Computed values

Formula  Symmetry  Theory  Result
orthorhombic Pd4Ag2Hg  Immm  HSE06 hybrid DFT  unit-cell volume (Z = 2) 230.0 Å³; volume per atom 16.43 Å³
Sr5Pd2In  I4/mcm  r2SCAN meta-GGA  unit-cell volume (32 atoms) 1082 Å³